Within r2SCAN+rVV10, F₇IXe (space group I4/m) is found to have a magnetic moment of 0.00 μB per formula unit.